{"compound": "NiSO₃·6H₂O", "space_group": "R3", "method": "r2SCAN+U+rVV10", "unit cell volume (hexagonal axes) [Å³]": 590.0, "number of formula units Z": 3, "volume per atom [Å³]": 8.550}
{"compound": "Be₄Cd₂Se₃Te₃", "space_group": "P3m1", "method": "r²SCAN", "unit cell volume [Å³]": 284.1, "number of formula units Z": 1, "volume per atom [Å³]": 23.68}
{"compound": "ZrAl₂SrO₆", "space_group": "R32", "method": "SevenNet-0 (machine-learned potential)", "unit cell volume (hexagonal axes, Z = 3) [Å³]": 314.9}
{"compound": "Sn₂TiHfPb₄O₁₂", "space_group": "I4mm", "method": "MACE-MPA-0 (machine-learned potential)", "unit cell volume [Å³]": 559.3, "number of formula units Z": 2, "volume per atom [Å³]": 13.98}
{"compound": "ZnInGaO4", "space_group": "R3m", "method": "r²SCAN", "unit cell volume (hexagonal axes) [Å³]": 244.9, "number of formula units Z": 3}
{"compound": "Al₂AsP", "space_group": "P4̄m2", "method": "GFN1-xTB (tight binding)", "unit cell volume [Å³]": 85.80, "number of formula units Z": 1}
{"compound": "MgBa₂S₃", "space_group": "P3̄m1", "method": "PET-MAD-S 1.6 (machine-learned potential)", "unit cell volume [Å³]": 163.6, "number of atoms in the cell": 6}
{"compound": "ErMg₂", "space_group": "I4₁/amd", "method": "GGA-PBEsol", "unit cell volume (12 atoms) [Å³]": 312.3}
{"compound": "ordered Hf₀.₅Zr₀.₅N", "space_group": "P4/mmm", "method": "PET-OMAD-S (machine-learned potential)", "unit cell volume [Å³]": 46.26, "number of atoms in the cell": 4, "volume per atom [Å³]": 11.57}
{"compound": "PdCaBN", "space_group": "P4/nmm", "method": "rMS-RPBEl", "unit cell volume [Å³]": 110.0, "number of formula units Z": 2}
{"compound": "Na₄Br₃F", "space_group": "Pm3̄m", "method": "SCAN+rVV10", "unit cell volume (8 atoms) [Å³]": 183.0, "volume per atom [Å³]": 22.87}
{"compound": "BaSr5SO3Te2", "space_group": "Cm", "method": "GAM", "unit cell volume (24 atoms) [Å³]": 664.1}
{"compound": "IrNiCuAl3", "space_group": "P4mm", "method": "r2SCAN-L", "unit cell volume [Å³]": 76.68, "number of atoms in the cell": 6, "volume per atom [Å³]": 12.78}
{"compound": "ZnCdSSe", "space_group": "P6₃mc", "method": "Stillinger-Weber (force field)", "unit cell volume [Å³]": 190.6, "number of atoms in the cell": 8, "volume per atom [Å³]": 23.82}
{"compound": "In₃AgNiRh", "space_group": "Amm2", "method": "GGA-PBEsol", "unit cell volume [Å³]": 200.9, "number of formula units Z": 2}
{"compound": "NbCuK₂Se₄", "space_group": "Fddd", "method": "HSEsol", "unit cell volume (Z = 8) [Å³]": 1825}